{"formula": "monoclinic KPb2Cl5 (potassium lead chloride)", "sg": "#14", "case": "geometry optimized at the r²SCAN+rVV10 level", "xc": "r2SCAN+rVV10 with independent particles and HSE06's gap, where absorption reaches 1 per μm", "remark": "it relaxed far from the starting structure; by direct transitions alone, 0.17 eV above the indirect gap", "calculated optical bandgap (Eg^opt) [eV]": 4.76, "experiment": "band gap = 4.79 eV (monoclinic)"}
{"formula": "AgZnPS4", "sg": "Pna21", "xc": "r²SCAN", "energy separation between the two highest valence bands [eV]": 0.19}
{"formula": "congolite (Fe-Cl boracite)", "case": "temperature: 300 K", "xc": "r2SCAN+U", "lattice contribution to the thermal conductivity along a within one grain of size 100 nm [W/m·K]": 4.9, "lattice thermal conductivity κL of an individual 100 nm crystallite along the b axis [W/m·K]": 4.9, "intragranular κ_lat along the c axis (grain size 100 nm) [W/m·K]": 5.4}
{"formula": "hexagonal C2 In1 Sb1 Zr4", "sg": "#187", "xc": "r²SCAN", "ρλ along the worst axis [×10⁻¹⁶ Ω m²]": 53.8}
{"formula": "monoclinic Ca1 Cd1 O3 Zn1", "sg": "#11", "xc": "PBEsol", "lowest zone-center optical phonon frequency (negative if imaginary) [cm^-1]": 77.93, "relative permittivity εr (electronic contribution, averaged over directions)": 5.190, "Tr(κL)/3 at 300 K [W/m·K]": 2.431, "average κL at 300 K (isotopically pure) [W/m·K]": 2.439, "orientationally averaged refractive index in the long-wavelength limit": 2.278}
{"formula": "orthorhombic Hg3 S1 Se2 Te1 Zn1", "sg": "#38", "xc": "LDA", "formation energy from the elements [eV atom⁻¹]": -0.3}
{"formula": "tetragonal ordered Ge0.25Si0.75C", "sg": "#115", "xc": "N12-SX", "calculated direct band gap [eV]": 2.272}
{"formula": "monoclinic K3NpO4(OH)2·2H2O", "sg": "#14", "xc": "r²SCAN", "Pugh's ratio B/G": 2.14, "longitudinal speed of sound [km/s]": 3.87, "transverse sound velocity [km/s]": 2.08, "Debye velocity [km/s]": 2.32, "Debye temp. [K]": 300, "minimum lattice thermal conductivity [W/m·K]": 0.84}
{"formula": "triclinic Br5 Cs1 Pu1", "sg": "#2", "xc": "r2SCAN+rVV10", "principal EFG component Vzz at the Cs site [×10²¹ V/m²]": 2.59, "EFG asymmetry parameter η at the Cs site": 0.17, "unsigned quadrupole coupling constant (QCC) of Cs [MHz]": 0.215, "highest zero-field quadrupole resonance frequency of the Cs nuclei [MHz]": 0.046}
{"formula": "Ti2In", "sg": "Cmcm", "xc": "PET-OMat-S (machine-learned potential)", "volume [Å³/atom]": 19}
{"formula": "a-Si0.83B0.17O1.254N0.441", "xc": "r2SCAN+rVV10", "remark": "a learned potential made the glass", "longitudinal elastic wave speed [km/s]": 7.22, "transverse sound speed cT [km/s]": 4.13}
{"formula": "rhombohedral Bi1 Se2 Y1", "sg": "#166", "xc": "r2SCAN+rVV10", "formation energy from the elements [eV atom⁻¹]": -1.3}
{"formula": "trigonal Ba1 Cl6 Cs1 In1", "sg": "#163", "xc": "r2SCAN+rVV10", "electron occupation of the 5p subshell per indium atom": 1.4, "electron occupation of the 3p subshell per chlorine atom": 5.6, "centre of gravity of the occupied Cl 3p states with respect to the top of the valence band [eV]": -0.80}
{"formula": "rhombohedral Cu2 Mg1 Mn2 Ni2 Sb5 Sc2", "sg": "#160", "xc": "r²SCAN", "remark": "the magnetic order is undecided", "site magnetic moment (max.) [μ_B]": 4.12, "saturation magnetization [T]": 0.39, "abs((N_↑ − N_↓)/(N_↑ + N_↓)) at EF [%]": 52, "energy of the lowest non-ferromagnetic order relative to the ferromagnetic state [meV per magnetic atom]": 1}
{"formula": "rhombohedral Cl8 Rb6 Sn1", "sg": "#148", "xc": "r2SCAN+rVV10", "E_above_hull [meV/atom]": 35, "cohesive energy [eV atom⁻¹]": 3.32, "ρ_calc [g/cm³]": 3.07, "formation energy with SOC [eV atom⁻¹]": -2.056}
{"formula": "Ti4CuAg5", "sg": "Amm2", "xc": "r²SCAN", "remark": "doubtful: the cell and its end members may not have kept one structure", "ΔH_mix relative to Ti2Cu3 (I4/mmm) and Ti2Ag3 (I4/mmm) [meV/atom]": 35.62}
{"formula": "tetragonal H1 Li2 Mg1 Sb1", "sg": "#123", "xc": "r²SCAN", "minimum lithium–hydrogen bond distance d_min [angstrom]": 2.10, "minimum magnesium–hydrogen bond distance d_min [angstrom]": 2.19, "minimum magnesium–antimony bond distance d_min [angstrom]": 2.97}
{"formula": "monoclinic Gd4 La2 O9", "sg": "#12", "xc": "r²SCAN", "K0 [GPa]": 139}
{"formula": "hexagonal Co1 Ni3", "sg": "#194", "xc": "optPBE-vdW", "mean density of states in a window of roughly ±0.2 eV centred on EF [states/eV per atom]": 1.529, "near-EF spin polarization [%]": -79.71, "highest spin moment of any atom [μ_B]": 1.701, "experiment": "Co1 Ni3 (Fm-3m): ordered moment = 1.9 μB (for Co, neutron diffraction)"}
{"formula": "cristobalite-like germanium(IV) selenide", "sg": "#122", "case": "temperature: 300 K", "xc": "r2SCAN+rVV10", "lattice contribution to the thermal conductivity parallel to a [W/m·K]": 3.0, "κL along b [W/m·K]": 3.0, "lattice thermal conductivity along [001] [W/m·K]": 4.7}
{"formula": "monoclinic Ag2 Ga8 Pd1", "sg": "#12", "xc": "r²SCAN", "formation energy from the elements [eV atom⁻¹]": -0.1}
{"formula": "4H-SiC(0001) with a CuSe2 overlayer", "xc": "r2SCAN with HSE06 band edges", "remark": "this method failed its lab check", "n-type Schottky barrier height [eV]": 0.24, "p-type Schottky barrier height [eV]": 2.90}
{"formula": "P6/mmm YGa2(0001) on I41/amd TiO2(101)", "xc": "r2SCAN+rVV10 with HSE06 band edges", "remark": "this method failed a lab check: a barrier's change between two metals on one substrate", "n-type Schottky barrier height [eV]": 0.0439, "p-type Schottky barrier height [eV]": 3.55}
{"formula": "tetragonal Al4 Ni5 Zr1", "sg": "#123", "xc": "r²SCAN", "real part of the dielectric constant at a wavelength of 633 nm": -1.2, "ε2 at 633 nm": 10}
{"formula": "TaRhPt2", "sg": "P4/mmm", "xc": "SCAN", "mean density of states in a window of roughly ±0.2 eV centred on EF [states/eV per atom]": 0.249, "mean carrier speed at the Fermi energy [10⁵ m/s]": 3.767}
{"formula": "rhombohedral H6 Na4 Ru1", "sg": "#167", "case": "Mössbauer hyperfine parameters of 99Ru", "xc": "r²SCAN", "Ru isomer shift relative to Ru metal [mm/s]": -0.36, "Ru Mössbauer quadrupole coupling constant e²qQ [mm/s]": 0.08, "principal EFG component Vzz at the Ru site [×10²¹ V/m²]": 1.04, "EFG asymmetry parameter η at the Ru site": 0.00}
{"formula": "monoclinic Pt3 S5 Te1", "sg": "#8", "case": "+3% strain along the [010] axis, no transverse cell relaxation", "xc": "r2SCAN+D3(BJ)", "lowest zone-center optical phonon frequency (negative if imaginary) [cm^-1]": 57.76}
{"formula": "orthorhombic Cu1 Ir2 Sr2", "sg": "#71", "xc": "r²SCAN", "perceptual lightness L*": 73, "CIELAB red-green coordinate a*": -2, "CIELAB yellow-blue coordinate b*": -1, "chroma (C*ab)": 2}
{"formula": "hexagonal Al5 Zn1", "sg": "#187", "xc": "PET-MAD-S 1.6 (machine-learned potential)", "formation energy from the elements [eV atom⁻¹]": 0.1}
{"formula": "trigonal Ag1 Po2 Sc1", "sg": "#164", "xc": "r2SCAN+rVV10", "minimum scandium–polonium bond distance d_min [angstrom]": 3.03, "minimum silver–polonium bond distance d_min [angstrom]": 3.06}
{"formula": "NiGeF6", "sg": "P-31c", "xc": "r2SCAN+U", "E_above_hull [meV/atom]": 15, "ρ_calc [g/cm³]": 4.59}
{"formula": "monoclinic Na1 O3 Ra1 Tl1", "sg": "#15", "xc": "r²SCAN", "effective mass of holes at 14° to the c-axis [m_e]": 1.3, "hole effective mass along the b axis [m_e]": 3.7, "hole effective mass mh* at 14° from the (100) normal [m_e]": 12}